DFT results

- tetragonal HgIn₂P₄Sn (I4̄2m): HSE06+D3 total magnetic moment per formula unit 0.00 μB
- NiAs-type BeSe: DFT-HSE06 net moment 0.00 μB/formula unit
- CoWF6 (R-3): PBEsol+SOC total magnetic moment 1.06 μB/formula unit
- FePt3Ni2 (P2/m): DFT-r2SCAN (remark: another spin order may be lower) magnetic moment 6.05 μB per formula unit
- monoclinic MoO₇W₂ (P2₁/c): r2SCAN+U+rVV10 total magnetic moment per formula unit 4.0 μB
- olivine LiNiO₄P: r2SCAN+U (remark: in its own antiferromagnetic order) total magnetic moment per formula unit 0.00 μ_B
- orthorhombic SiCH₅Br (Cmc2₁): r2SCAN+D4 magnetic moment 0.00 μB/formula unit
- trigonal Au₃CoIn₂Sn₃ (P3m1): DFT-HSE06 (remark: not the ground state) net moment 2.32 μB/formula unit
- orthorhombic Cu₂Lu (Imma): DFT-PBE magnetic moment 0.00 μB/formula unit
- rhombohedral Gd₆O₁₂W (R3̄): r2SCAN+U total magnetic moment per formula unit 0.00 μ_B
- orthorhombic Hf₃NO (Fddd): DFT-PBEsol magnetic moment per formula unit 0.00 μB
- trigonal Cr₂CuKO₄ (P3̄m1): r2SCAN+U total spin moment 0.00 μB per formula unit
- HgRhO2 (R-3m): DFT-PBEsol M_tot 0.00 μB per formula unit
- hexagonal Mn₇P₄ (P6̄m2): DFT-r2SCAN magnetic moment per formula unit 0.00 μB
- orthorhombic BaGe₂O₅ (Cmce): DFT-HSE06 total magnetic moment per formula unit 0.00 μB
- Mn3Sn (P63/mmc): DFT-r2SCAN (remark: other calculations of this phase find no net moment) magnetic moment 8.46 μB per formula unit
- tetragonal Cu₃GeO₄ (I4̄2m): DFT (LDA) total spin moment per formula unit 0.93 μB
- CsVS3 (P-1): DFT-PBEsol total spin moment 0.47 μB/formula unit
- cubic As₃Lu₃MgTe (I4̄3m): DFT-r2SCAN magnetic moment 0.00 μB/formula unit
- monoclinic BaCdF₄ (C2/c): r2SCAN+rVV10 total spin moment 0.00 μB per formula unit
- tetragonal O₅Pt₂Sr (P4₂/mnm): DFT-r2SCAN magnetic moment per formula unit 0.00 μB
- monoclinic Ni₆Rh₃Sc₂Y (C2/m): DFT-PBEsol (remark: another spin order may be lower) magnetic moment 2.06 μB per formula unit
- PbHgSb2Te4 (R-3m): r2SCAN+rVV10 net magnetic moment 0.00 μB per formula unit
- cubic AuDyPd₄ (F4̄3m): HISS (remark: doubtful: the cell isn't fully relaxed; another spin order may be lower) magnetic moment per formula unit 5.67 μB